First-principles data

## Cr1 Fe1 Sc2 Si2 (P2$_1$/m, monoclinic), no spin
r²SCAN results
density ρ: 4.64 g/cm3
cohesion energy: 4.69 eV atom⁻¹
DOS at the Fermi level: 0.714 per eV per atom

## Mg-ZIF with CN at the 2-position and N at the 4- and 5-positions of the linker
The DFT code (rVV10) results
density ρ: 0.761 g/cm3
maximum inscribed sphere diameter: 9.95 angstrom